tetragonal Si2BAs (I-42d)
functional: HSE06+SOC
S (undoped, τ ∝ 1/DOS, 600 K): -84 μV/K
S (undoped, τ ∝ 1/DOS, 900 K): -106 μV/K

tetragonal CmVO4 (I4_1/amd)
functional: r2SCAN meta-GGA
V/N: 14 A^3/atom